[DFT (r2SCAN)] Ag5InMg2 (space group Pbam): V/N = 18 Å³/atom
[r2SCAN with HSE06 band edges] As6Ca5Ga2 (space group Pbam), Sn_As center, Wyckoff position 4h (0.02, 0.41, 0.5), at the chemical potential limit most favourable to the defect: formation energy for E_F in the middle of the band gap = 1.01 eV
[DFT (r2SCAN)] Pd2PtZn (space group P4/mmm): V/N = 14 Å³/atom
[SG4] BrHK2O (space group P21/m), (100)-oriented surface, 6.3-Å-thick slab: surface EA = 1.0 eV
[DFT (r2SCAN)] Mn2RuSi3Ti3 (space group Amm2): magnetization = 0.023 T, spin polarization of the density of states at the Fermi level = 3 %
[DFT (r2SCAN)] Al7NSb6 (space group I-4m2): orientationally averaged effective hole mass (harmonic average) = 0.225 m_e
[sX-LDA] Hf3S4Se4Ti, two-dimensional (2D) nanosheet: calculated maximum bandgap in the neighbourhood of the Fermi energy = 0.914 eV, calculated energy gap between occupied and unoccupied states = 0.914 eV
[ensemble Monte Carlo (on r2SCAN's valleys corrected by HSE06)] Ca2P2Sr (space group P-3m1) (remark: still rising where the simulation ends): peak electron drift velocity at 600 K = 0.445 10⁷ cm/s